Computed values

TiPdZnIn in F-43m / DFT-LDA / cell volume V: 250.8 Å³ / number of atoms in the cell: 16 / volume per atom: 15.68 Å³
Cu2CoSnS4 in Fmm2 / r²SCAN / cell volume V: 618.9 Å³ / number of formula units Z: 4 / volume per atom: 19.34 Å³
tetragonal TaNbRu₃Co₃ in P-4m2, No. 115 / GGA-PBEsol / cell volume V: 104.1 Å³ / number of formula units Z: 1 / volume per atom: 13.02 Å³
triclinic Tl₂AcMnO₆ in P1, No. 1 / r²SCAN / cell volume V (10 atoms): 149.6 Å³
MnP-type PdGe in Pnma / SevenNet-0 (machine-learned potential) / cell volume V: 133.1 Å³ / number of atoms in the cell: 8 / volume per atom: 16.64 Å³
cubic Zr₂IrZn in Fm-3m, No. 225 / GGA-PBEsol / cell volume V (Z = 4): 283.2 Å³
rhombohedral MgPtO₃ in R-3, No. 148 / HSE / cell volume V (hexagonal axes): 320.4 Å³ / number of atoms in the cell: 30 / volume per atom: 10.68 Å³
monoclinic Ba₂Au₂HfS₅ in C2/m, No. 12 / HSE / cell volume V: 488.2 Å³ / number of formula units Z: 2
In5PBi2Sb2 in I-4m2 / MACE-MPA-0 (machine-learned potential) / cell volume V (20 atoms): 702.5 Å³
hexagonal nickel monogermanide in P6₃/mmc, No. 194 / r²SCAN / cell volume V: 55.00 Å³ / number of formula units Z: 2
tetragonal disodium peroxide in P4₂/mnm, No. 136 / GGA-PBEsol / cell volume V: 120.8 Å³ / number of atoms in the cell: 8 / volume per atom: 15.10 Å³
tetragonal VAl₂ in I4/mmm, No. 139 / HSE (remark: not the ground state) / cell volume V: 88.52 Å³ / number of atoms in the cell: 6